crystal  symmetry  case  method  remark  surface energy [J m-2]
Pb2Se11  P21  (001)-oriented surface  r²SCAN+rVV10  -  0.18
NbW4  C2/m  (40-1)-oriented surface  r²SCAN  -  3.28
ScTiN  Pnma  (100) surface, 8.0 Å film  MS-PBEl  doubtful: it includes the strain energy of another functional's geometry  1.69
chalcopyrite ZnGeSb2  I-42d  (110) surface, ending in ZnGeSb2 over ZnGeSb2  r²SCAN+rVV10  -  0.71
Nb12Mn3Sn  Fm-3  (201)-oriented surface  r²SCAN  -  2.34
Ba5Bi2O2  P4/mmm  (201) surface  r²SCAN+rVV10  may be polar  0.65
RhPt  R-3m  (10-11) surface, 9.4 Å film  r²SCAN  -  2.17
CsGa5Sb6  P42/nnm  (001)-oriented surface  r²SCAN+rVV10  -  0.24
Ni3Al2  Fdd2  (100)-oriented surface, 8.4 Å film  GGA-PBEsol  -  2.15
sodium aurate  Cmcm  (100)-oriented surface, 3.6 Å film  HSE06  -  0.16
B2 YCd  -  (110)-oriented surface  r²SCAN  -  1.08
Cu2GeTe2S  Imm2  (100)-oriented surface  r²SCAN+rVV10  -  0.49
B2 ScAl  Pm-3m  (111) surface, ending in half a plane of Al over Sc  r²SCAN  -  1.57
Mg3TiNi4  P4/mmm  (110)-oriented surface, 6.3 Å film  HSE06  doubtful: it includes the strain energy of another functional's geometry  1.46
CsCu2VSe4  Ama2  (010) surface  r²SCAN+rVV10  -  0.23
Ag2Zn8Ga  C2/m  (001) surface, 12.7 Å film  HSE06  doubtful: it includes the strain energy of another functional's geometry  0.87
AlMoO3  C2/c  (11-1)-oriented surface  r²SCAN+U  -  1.55
tetragonal perovskite sodium tantalate  -  (101)-oriented surface  r²SCAN  -  1.16
tetragonal Zr2Cu  -  (100)-oriented surface  r²SCAN  -  2.01
Sr3MgGe2  Ibam  (121)-oriented surface, terminated by Sr over Sr and SrMg  r²SCAN  -  0.51
Ga3W(NO2)4(NO3)16  P1  (011)-oriented surface  r²SCAN+rVV10  -  0.16
TlSn2Se3  P-3m1  (11-23)-oriented surface  r²SCAN+rVV10  perhaps lowered by a distortion  0.33
BaCa4S5  I4/mmm  (112)-oriented surface  r²SCAN  -  0.44
LaZn10Al  I41/amd  (110) surface  r²SCAN  -  1.09